First-principles data

## hexagonal terbium indate in P6_3cm, no. 185
DFT-PBEsol results
cell volume (30 atoms): 419.4 Å³

## Hf2CaO2 in R-3m, no. 166
DFT-r2SCAN results
cell volume (hexagonal axes): 217.5 Å³
number of atoms in the cell: 15

## Tl3CuSb2Te2 in P-4m2, no. 115
PET-OMAD-S (machine-learned potential) results
volume of the unit cell: 269.5 Å³
number of atoms in the cell: 8
volume per atom: 33.68 Å³

## Hg2Pt in P4/mmm, no. 123
RPBE results
volume of the unit cell (3 atoms): 71.91 Å³
volume per atom: 23.97 Å³

## CaCu2Se2 in P-3m1
DFT-HSE06 results
volume of the unit cell: 99.65 Å³
number of atoms in the cell: 5
volume per atom: 19.93 Å³

## boron disulfide in Cm, no. 8
r²SCANh results
unit cell volume: 273.8 Å³
number of atoms in the cell: 12

## Ca2B8O15 in P-1, no. 2
DFT-r2SCAN results
unit cell volume (50 atoms): 528.0 Å³
volume per atom: 10.56 Å³

## GaCo3Ti2 in R-3m, no. 166
MACE-MPA-0 (machine-learned potential) results
volume of the conventional unit cell (hexagonal axes): 233.2 Å³
number of atoms in the cell: 18

## Ir4Cr3 in I4/mmm, no. 139
DFT-r2SCAN results
conventional cell volume (Z = 2): 184.2 Å³
volume per atom: 13.16 Å³

## tetragonal zirconia
vdW-DF-cx results
volume of the unit cell (6 atoms): 67.20 Å³
volume per atom: 11.20 Å³

## Cs2HgSiTe4 in I-42m
r²SCAN+rVV10 results
cell volume (16 atoms): 600.0 Å³

## In2Mg in P4/mmm, no. 123
DFT-r2SCAN results
cell volume (Z = 4): 284.6 Å³
volume per atom: 23.72 Å³

## Zr2Mg in Cmcm, no. 63
DFT-r2SCAN results
unit-cell volume (12 atoms): 276.8 Å³

## SmMnSi2 in Cmcm
DFT-r2SCAN results
cell volume V (Z = 4): 288.2 Å³
volume per atom: 18.01 Å³

## CoKO2 in I-4, no. 82
DFT-PBE results
unit cell volume: 241.8 Å³
number of formula units Z: 4

## RhCoSrAs2 in I-4m2, no. 119
DFT-r2SCAN results
conventional cell volume (10 atoms): 193.8 Å³

## NbCuK2S4 in C2, no. 5
DFT-r2SCAN results
unit cell volume (16 atoms): 422.6 Å³
volume per atom: 26.41 Å³

## ordered Rb0.5K0.5C in P-1, no. 2
PET-OMAD-S (machine-learned potential) results
volume of the unit cell: 429.3 Å³
number of atoms in the cell: 16
volume per atom: 26.83 Å³

## Ta5V in P2/m
DFT-HSE06 results
volume of the unit cell (6 atoms): 104.3 Å³

## ordered AlAs0.25Sb0.75 in P-43m, no. 215
DFT-PBEsol results
unit cell volume: 221.1 Å³
number of atoms in the cell: 8

## MgB2SeS3 in Cm, no. 8
DFT-HSE06 results
conventional cell volume: 255.9 Å³
number of formula units Z: 2

## Lu3Rb3Te2S4 in P-3m1, no. 164
r²SCAN+rVV10 results
volume of the conventional unit cell (Z = 1): 344.2 Å³

## ordered Mg0.75Zn0.25O in Cmmm, no. 65
DFT-PBEsol results
conventional cell volume: 151.0 Å³
number of atoms in the cell: 16

## NbSc4P5 in Immm, no. 71
DFT-r2SCAN results
conventional cell volume: 362.1 Å³
number of atoms in the cell: 20

## iron oxychloride in Pmmn, no. 59
r²SCAN+U results
volume of the unit cell (Z = 2): 103.0 Å³

## Sr5Se2S2Te in Immm, no. 71
DFT-r2SCAN results
volume of the conventional unit cell: 620.1 Å³
number of formula units Z: 2

## Cr2BeO7 in I-4, no. 82
r²SCAN+U results
cell volume V: 875.2 Å³
number of atoms in the cell: 40

## CaAuAs in F-43m
PET-OMAD-S (machine-learned potential) results
conventional cell volume (Z = 4): 272.6 Å³

## Ti4CN in P2_1/c, no. 14
DFT-r2SCAN results
unit cell volume (Z = 2): 152.3 Å³
volume per atom: 12.69 Å³

## La2TiSeS4 in Pnma
r²SCAN+rVV10 results
unit-cell volume (32 atoms): 689.9 Å³

## Sr3SiO in Imma, no. 74
DFT-r2SCAN results
unit cell volume (Z = 4): 514.0 Å³

## SrTiO3 in P4mm
DFT-PBE results
conventional cell volume: 61.61 Å³
number of formula units Z: 1